DFT results

According to r²SCAN, Ga substituting for Ge at the PdGe(001)/Ge(111) interface (at a coverage of 1.2 × 10¹⁴ atoms cm⁻²) (remark: an idealized interface; this method failed its lab check) has an energy for Ge-site substitution in the PdGe interior with respect to the main interfacial site of 0.13 eV.
At the HSE06 level, C in place of Sb at the interface of InAs on GaSb(001) (1.33×10¹⁴ per cm²) shows an energy for Sb-site substitution in the GaSb interior with respect to the main interfacial site of 0.08 eV, an energy difference (Sb site in the 3rd atomic plane of GaSb minus main interface site) of 0.07 eV and a relative energy when substituting for Sb in the first GaSb atomic layer (main interface site = 0) of 0.00 eV.
According to r²SCAN, silicon substituted for aluminum or gallium at the interface between AlAs and the GaAs(001) substrate (at a coverage of 1.56 × 10¹⁴ atoms cm⁻²) has an energy for Ga-site substitution in the GaAs interior with respect to the main interfacial site of -0.02 eV, an E(Ga site, 8th atomic layer of GaAs) − E(main interface site) of -0.02 eV, an energy difference ΔE when replacing Ga in the fourth GaAs atomic layer, measured from the main interface site of 0.01 eV, an energy for Ga-site substitution in the second GaAs atomic layer with respect to the main interfacial site of 0.00 eV, a relative energy when substituting for Al in the first AlAs atomic layer (main interface site = 0) of 0.02 eV and an energy for Al-site substitution in the AlAs interior with respect to the main interfacial site of 0.03 eV.
At the HSE06 level, Be-for-Ga substitution at the Au/GaAs interface, Au(001) on GaAs(001) (at a coverage of 1.56 × 10¹⁴ atoms cm⁻²) (remark: a nearly equal site gives another shift; an idealized interface; the same calculation in r2SCAN failed its lab check on Si and Ge) shows an energy for Ga-site substitution in the GaAs interior with respect to the main interfacial site of 0.54 eV, an energy difference (Ga site in the 3rd atomic plane of GaAs minus main interface site) of 0.00 eV and a relative energy when substituting for Ga in the first GaAs atomic layer (main interface site = 0) of 0.02 eV.
At the HSE06 level, beryllium substituted for gallium or indium at the interface between In0.5Ga0.5As and the InP(001) substrate (at a coverage of 1.43 × 10¹⁴ atoms cm⁻²) shows an energy for In-site substitution in the InP interior with respect to the main interfacial site of 0.31 eV, a relative energy when substituting for In in the first InP atomic layer (main interface site = 0) of 0.08 eV, an energy for Ga-site substitution in the second In0.5Ga0.5As atomic layer with respect to the main interfacial site of 0.00 eV and an energy for Ga-site substitution in the In0.5Ga0.5As interior with respect to the main interfacial site of -0.02 eV.
At the r²SCAN level, Zr in place of Ti at the interface of C49-TiSi2(021) on Si(110) (1.19×10¹⁴ per cm²) (remark: the contact is strongly strained; an idealized interface; this method failed its lab check) shows a ΔE (main interface site → interstitial site in Si interior) of 4.53 eV, an energy relative to the main interface site for substitution of Ti in the 3rd atomic layer of C49-TiSi2 of 0.00 eV and a −E_seg for a dopant on the Ti site in bulk C49-TiSi2, with E_seg = E(main interface site) − E(bulk) of 0.64 eV.
At the r²SCAN level, Mg substituting for Ga at the Pd(001)/GaN(0001) interface (at a coverage of 1.42 × 10¹⁴ atoms cm⁻²) (remark: a lone dopant may differ; an idealized interface; this method failed its lab check on Si and Ge) shows an energy for Ga-site substitution in the GaN interior with respect to the main interfacial site of 0.89 eV, a relative energy for Ga-site substitution in the 5th GaN atomic layer (main interface site taken as zero) of 0.50 eV, an energy difference (Ga site in the 3rd atomic plane of GaN minus main interface site) of 0.11 eV and a relative energy when substituting for Ga in the first GaN atomic layer (main interface site = 0) of 0.00 eV.
At the r²SCAN level, C49-TiSi2(010) contact on Si0.5Ge0.5(001) with In at the Ge or Si site of the interface (at a coverage of 1.62 × 10¹⁴ atoms cm⁻²) (remark: a nearly equal site gives another shift; an idealized interface; this method failed its lab check) shows an energy for Si-site substitution in the Si0.5Ge0.5 interior with respect to the main interfacial site of 0.96 eV, an energy for Ge-site substitution in the Si0.5Ge0.5 interior with respect to the main interfacial site of 1.03 eV, an E(Si site, 6th atomic layer of Si0.5Ge0.5) − E(main interface site) of 0.91 eV, an energy difference (Si site in the 3rd atomic plane of Si0.5Ge0.5 minus main interface site) of 0.56 eV, a relative energy when substituting for Ge in the first Si0.5Ge0.5 atomic layer (main interface site = 0) of 0.00 eV and a relative energy when substituting for Si in the first Si0.5Ge0.5 atomic layer (main interface site = 0) of 0.00 eV.
At the HSE06 level, As substituting for Si at the HfSi2(010)/Si(001) interface (at a coverage of 1.69 × 10¹⁴ atoms cm⁻²) (remark: the contact is strongly strained; an idealized interface; the same calculation in r2SCAN failed its lab check) shows a ΔE vs. main interface site (Si site, Si interior) of 0.80 eV, a solute energy relative to the main interface site (Si site, third atomic layer on the Si side) of 0.53 eV, an energy for Si-site substitution in the second HfSi2 atomic layer with respect to the main interfacial site of 0.00 eV, an energy difference (Si site in the 3rd atomic plane of HfSi2 minus main interface site) of -0.04 eV and an energy for Si-site substitution in the HfSi2 interior with respect to the main interfacial site of 0.00 eV.